1. monoclinic MgCu2SiSeTe3 (Cm, monoclinic), +1.5% (001) biaxial strain: r2SCAN calculated smallest direct gap 1.014 eV
2. tetragonal InAlAsBi (P-4m2, tetragonal): M08-HX calculated smallest direct gap 1.988 eV
3. rhombohedral AuTaBr6 (R-3, rhombohedral): PBE0 calculated smallest direct gap 2.419 eV
4. monoclinic In2Ti2O7 (C2/m, monoclinic), +1% (001) biaxial strain: HSE06 calculated smallest direct gap 4.797 eV, energy relative to the unstrained cell 1.327 meV/atom, mean in-plane stress, positive in tension 2.147 GPa
5. BaPb3O4 (Cmmm): HSE12 calculated smallest direct gap 1.095 eV
6. RbKLi2Se2 (P4mm): HSE06 calculated smallest direct gap 3.404 eV
7. cubic Rb3CoH6(1 1 0) slab (Fm-3m, cubic), 6.0 Å thick: r2SCAN+rVV10 calculated smallest direct gap 1.297 eV
8. tetragonal GaSe (I4/mmm, tetragonal): M06-SX (remark: doubtful) calculated smallest direct gap 1.941 eV [experimental value: GaSe (ε, P-6m2): smallest direct gap 2.03 eV (single crystal, optical absorption)]
9. monoclinic Zn2Cd2Se3Te (Pm, monoclinic): evGW@r2SCAN calculated smallest direct gap 1.445 eV
10. orthorhombic BaMg2O3 (Immm, orthorhombic), pressurized to 8 GPa: TASK calculated smallest direct gap 5.072 eV
11. monoclinic PbN3Br (P21/m, monoclinic): evGW0@PBEsol calculated smallest direct gap 4.178 eV, median energy of the optical transitions 6.465 eV
12. triclinic C18H14O2Se2 (P-1, triclinic), pressurized to 4 GPa: HSE06+D3(BJ) calculated smallest direct gap 1.293 eV
13. monoclinic ScYAl2N4 (P2/m, monoclinic): r2SCAN calculated smallest direct gap 1.096 eV
14. tetragonal TaAsO5 (P4/nmm, tetragonal): HISS+SOC calculated smallest direct gap 6.821 eV
15. monoclinic Ag2HgGeS2Te2 (C2, monoclinic): LC-ωPBE calculated smallest direct gap 5.428 eV
16. monoclinic Ba3SrZn2S6 (Cm, monoclinic): HLE17 calculated smallest direct gap 2.869 eV